Simulation summary

Calculations on the lithium scandium aluminum sulfide Li2ScAlS4 (space group #5) with r2SCAN meta-GGA yield a hydrostatic charge constant (d_h) of 20.3 pC/N, a lowest eigenvalue of the piezoelectric strain tensor d_3jk (field along polar axis 3) of -13.4 pC/N, a maximum shear piezoelectric coefficient of 38.6 pC/N and a max. thickness-shear k² of 18.1 %.